Computed values

r2SCAN+rVV10 gives cubic perovskite CsCdF3 (space group Pm-3m) a cell volume V (5 atoms) of 88.10 Å³.
DFT-r2SCAN gives Cu5PdAu6In4 (space group Fmmm) a cell volume V (Z = 4) of 1051 Å³.
r2SCAN+D3(BJ) gives C36H30O6 (space group P-1) (remark: doubtful: the cell isn't fully relaxed) a cell volume V (Z = 1) of 664.6 Å³ and a volume per atom of 9.231 Å³.
PET-OMat-S (machine-learned potential) predicts that UCu<sub>2</sub>P<sub>2</sub>O<sub>10</sub> (space group C2/m) has a cell volume V (Z = 2) of 407.3 Å³.
DFT-HSE06 predicts that indium orthovanadate-V has a cell volume V (Z = 2) of 130.9 Å³.
r2SCANh predicts that MgBeGe<sub>2</sub>P<sub>4</sub> (space group I-4) has a cell volume V of 313.9 Å³, a number of formula units Z of 2 and a volume per atom of 19.62 Å³.
DFT-r2SCAN predicts that ZrTaSi2 (space group P4/mmm) has a cell volume V (Z = 1) of 72.51 Å³.
optB86b-vdW predicts that PtIrSe4 (space group P2/m) has a cell volume V (6 atoms) of 121.4 Å³.